{"formula": "PtAg2Cu3", "sg": "P2/m, #10", "case": "on the lattice of NiAg2Cu3", "xc": "HSE06", "near-Fermi-level density of states (DOS, window half-width ≈ 0.2 eV) [states/eV per atom]": 0.224}
{"formula": "Ba2IrAgC", "sg": "P4/mmm, #123", "xc": "r²SCAN", "ΔH_f [eV per atom]": -0.23}